the study of a defect in DD-RSH-CAM (with r2SCAN+rVV10's lattice and size correction) predicts that O vacancy in Te6O11Cl2 (Cmcm) has a defect's deepest level by DD-RSH-CAM, from the nearer band edge of 2.22 eV and an anion vacancy's donor level below the conduction-band bottom, by DD-RSH-CAM of 2.75 eV.